Task: estimate the LDA result for orthorhombic TaMo5 in #65 (under 15 GPa pressure).
Answer: density of states within about 0.2 eV of the Fermi level 0.502 states/eV per atom